{"compound": "Ti10Cd2PbB16", "space_group": "Immm", "method": "r²SCAN", "volume of the conventional unit cell (58 atoms) [Å³]": 623.5}